Calculated properties

Task: estimate the PBEsol result for Ta5Cr (space group #164).
Answer: V/N 16.6 Å³ per atom

Q: What does r²SCAN+rVV10 give for LiRaP (space group Pnma)?
A: The formation energy is -0.99 eV/atom.

Task: estimate the r2SCAN result for ordered Hf0.5Zr0.5Rh (space group #38).
Answer: principal EFG component Vzz at the Hf site 8.59 ×10²¹ V/m², ηQ(Hf) 0.70, magnitude of the Hf quadrupole coupling constant 700 MHz, maximum hafnium nuclear quadrupole resonance (NQR) frequency 142 MHz, principal EFG component Vzz at the Zr site 4.26 ×10²¹ V/m² and ηQ(Zr) 0.74

Task: estimate the r2SCAN result for Ga7As4Sb3 (space group #160) (at 2 GPa) (remark: without LO-TO splitting).
Answer: highest-frequency Γ mode without LO–TO splitting 272 1/cm

Task: estimate the PBEsol result for Ca3Cd2Al (space group P4/mmm).
Answer: incompressibility 38 GPa

Q: What does r²SCAN+U give for BaYb2NiO5 (space group #71)?
A: The number of 3d electrons per nickel atom in filled states is 8.2, the band center ε_3d − E_VBM of occupied Ni states is -3.00 eV, the number of 2p electrons per oxygen atom in filled states is 5.1 and the band center ε_2p − E_VBM of occupied O states is -2.64 eV.

Task: estimate the HSE06 result for NaTlSnBr6 (space group #163).
Answer: computed minimum vertical gap between the valence and conduction bands 2.40 eV, computed band gap with SOC 2.26 eV and computed smallest same-k valence-to-conduction gap with SOC 2.33 eV

Task: estimate the r²SCAN with HSE06 band edges result for a V_{Mg} center in MgHf2O5 (space group #63).
Answer: zero-phonon line for electron capture in charge state -1 4.20 eV, Franck-Condon shift dFC for capture of an electron by a center of charge -1 1.64 eV, mean energy of the phonons coupled to electron capture by a center of charge -1 53 meV, Huang–Rhys factor S (lower bound, electron capture, q = -1) 31.0, classical electron capture barrier for charge state -1 0.99 eV and photoluminescence peak energy for radiative recombination of a conduction-band electron with the defect in charge state -1 2.56 eV

Task: estimate the r²SCAN+rVV10 result for Ag3TcI2Cl6 (space group C2/m).
Answer: number of 4d electrons per silver atom in filled states 9.8, band center ε_4d − EF of occupied Ag states -2.90 eV, number of 4d electrons per technetium atom in filled states 5.2, band center ε_4d − EF of occupied Tc states -3.50 eV, number of 5p electrons per iodine atom in filled states 5.3 and band center ε_5p − EF of occupied I states -2.00 eV

Q: What does r2SCAN give for CaZr2Zn3 (space group #123)?
A: The V/N is 20.0 Å³ per atom.

Q: What does HSE06 give for C12H6Cl4 (space group C2/c)?
A: The computed minimum vertical gap between the valence and conduction bands is 4.00 eV and the computed band gap with SOC is 4.00 eV.

Q: What does r2SCAN give for Sc3Al (space group #194) (remark: metallic, and in good metals electrons carry most of the heat)?
A: The Pugh's ductility index (B/G) is 1.53, the longitudinal sound velocity vL is 6.47 km/s, the S-wave velocity VS is 3.82 km/s, the average acoustic velocity is 4.23 km/s, the Debye temperature (ΘD) is 451 K and the minimum lattice thermal conductivity is 1.0 W/mK.

Task: estimate the HSE06 + spin-orbit coupling result for holes in La2P3N7 (space group C2/c).
Answer: Seebeck coefficient α for a doping density of 1e+18/cm³ at 600 K 750 μV/K, Seebeck coefficient α for a doping density of 1e+19/cm³ at 600 K 552 μV/K, Seebeck coefficient α for a doping density of 1e+20/cm³ at 600 K 357 μV/K and Seebeck coefficient α for a doping density of 1e+21/cm³ at 600 K 174 μV/K

Q: What does r2SCAN give for Ti5CoNi4 (space group #123)?
A: The wavelength of the reflectance dip is 630 nm and the reflectivity at the dip wavelength is 38 %.

Q: What does B3LYP give for Sr2ZnSn2OS6 (space group P-421m)?
A: The computed minimum vertical gap between the valence and conduction bands is 3.35 eV.
In the lab, Sr2ZnSn2OS6 (P-421m) shows a band gap of 3.52 eV (tetragonal).

Task: estimate the r2SCAN result for beta-gadolinium molybdate (space group #113).
Answer: Bader volume averaged over Gd sites 14.9 Å^3, Bader volume averaged over Mo sites 11.5 Å^3 and Bader volume averaged over O sites 17.8 Å^3

Task: estimate the r2SCAN result for CoRu3Ga (space group Cm).
Answer: elastic shear modulus 95 GPa and E 252 GPa

Q: What does r2SCAN give for Na4TlIn3O8 (space group #166) (T = 600 K)?
A: The frequency below which phonons contribute 50% of κL in 100 nm grains is 74 1/cm and the frequency below which phonons contribute 90% of κL in 100 nm grains is 221 1/cm.

Q: What does r2SCAN give for the (10-10) surface of Sc3Ru2IrAl3 (space group P-62m) (5.9 Å film)?
A: The mean NN distance is 2.564 angstrom, the film thickness (nucleus to nucleus) is 4.487 angstrom and the shortest interatomic distance is 2.488 angstrom.

Q: What does r2SCAN give for Ca2Ni3CuAs4 (space group #115)?
A: The Im ε_inter at ħω = 3 eV is 10 and the Im ε_inter at ħω = 5 eV is 8.2.

Task: estimate the HSE12s result for C15 NpIr2.
Answer: magnetization M 1.30 μ_B/atom

Q: What does r²SCAN+rVV10 with HSE06 band edges give for a Te_{i} center in defect chalcopyrite zinc aluminum telluride?
A: The (-/2-) double acceptor level above the valence band is 2.21 eV and the (-/2-) double acceptor level below the conduction band is 0.23 eV.

Task: estimate the a dielectric-dependent hybrid + spin-orbit coupling result for the interface of Ba0.5Pb0.5SnO3 with SrHf0.75Sn0.25O3 grown on Ba0.5Pb0.5SnO3(001).
Answer: valence-band offset (first layer minus the second layer) 0.432 eV, computed energy gap of the first layer 3.03 eV and computed energy gap of the second layer 6.57 eV

Q: What does r2SCAN give for RhSi3P2 (space group #1) (remark: signs depend on the cell's orientation)?
A: The second harmonic generation (SHG) coefficient d33 is -173 pm/V, the second harmonic generation (SHG) coefficient d13 is -69.8 pm/V, the second harmonic generation (SHG) coefficient d23 is 49.0 pm/V, the second harmonic generation (SHG) coefficient d16 is -34.5 pm/V, the second harmonic generation (SHG) coefficient d22 is 30.5 pm/V and the second harmonic generation (SHG) coefficient d11 is 20.7 pm/V.